Calculated properties

r2SCAN predicts that Co$_{2}$Y$_{6}$Te (space group Immm, no. 71) has a mean Y Bader volume of 22.3 Å³, a mean Co Bader volume of 28.8 Å³ and a mean Te Bader volume of 42.3 Å³.